Computed values

- NaCl-type barium oxide: HSE magnetization M 0.00 μB per atom
- K2SCl6 [#225]: r²SCAN magnetization M 0.00 μB per atom